Cu3Mg3S5Se (space group P3m1, #156) by r2SCAN => unit-cell volume (12 atoms) 246.0 Å³, volume per atom 20.50 Å³
Ag6O2ClI (space group P4/mmm, #123) by PBE => cell volume 193.3 Å³, number of formula units Z 1, volume per atom 19.33 Å³